Simulation summary

r2SCAN+rVV10 run on dashkovaite (C2H6MgO6) finished: shear modulus of elasticity = 14.5 GPa, modulus of elasticity = 37.3 GPa, Poisson coefficient = 0.29, mass per unit volume = 1.82 g/cc, bulk modulus = 28.3 GPa, universal anisotropic index = 0.82
r2SCAN meta-GGA run on Zr3NiPt2Zn2Al [Amm2] finished: absorption cross section per unit volume of a small sphere in water from 400 to 700 nm = 14 μm²/μm³, absorption cross section per unit volume of a small sphere in water from 700 to 1350 nm = 4.6 μm²/μm³
r2SCAN+rVV10 run on Cs3Sr2Br5Cl2 [I4/mmm] finished: magnitude of e²qQ/h at the Cl site = 0.385 MHz, frequency of the uppermost Cl NQR line = 0.192 MHz
r2SCAN+rVV10 run on BaSrMnSe3 [Pnma], at T = 300 K finished: frequency ω at which the normalized cumulative κ_L reaches 50% = 42 cm-1, frequency ω at which the normalized cumulative κ_L reaches 90% = 103 cm-1
HSE06 hybrid DFT run on Ba5Rh2O9 [P321] finished: maximum absolute local magnetic moment on Rh (atomic-sphere integration) = 0.66 Bohr magnetons, maximum absolute local magnetic moment on O (atomic-sphere integration) = 0.11 Bohr magnetons
r2SCAN+rVV10, from the optical spectrum run on Mg2PdAgGeSb [R3m] finished: intraband plasma frequency = 6.16 eV
DFT (PBEsol) run on ScSe [P63mc] finished: (ρλ)_ab = 12.07 10⁻¹⁶ Ω m², total energy with respect to the P63/mmc structure = 523.0 meV per atom
r2SCAN meta-GGA run on Fe2Zn [I4/mmm] finished: ΔH_f = 0.05 eV atom⁻¹